K2OsO2Cl4 in I4/mmm, tetragonal / r2SCAN / quadrupole coupling size (O): 5.75 MHz / highest NQR line (O): 1.73 MHz / field gradient Vzz (Cl): 19.8 ×10²¹ V/m² / field gradient's asymmetry (Cl): 0.02 / quadrupole coupling size (Cl): 39.2 MHz / highest NQR line (Cl): 19.6 MHz
SrRh2P2 in P3221 / r2SCAN / lowest optical phonon at the zone centre (negative if imaginary): 107.6 cm⁻¹
NdRu4B4 (neodymium ruthenium boride) in I41/acd, tetragonal, Mössbauer hyperfine parameters of 99Ru / r2SCAN / isomer shift against Ru metal (Ru): -0.24 mm/s / quadrupole coupling (Ru): -0.44 mm/s / field gradient Vzz (Ru): -5.67 ×10²¹ V/m² / field gradient's asymmetry (Ru): 0.82
Fr-Hg-Bi compound Fr4HgBi2 in R-3m, rhombohedral / HSE06 / calculated band gap: 0.61 eV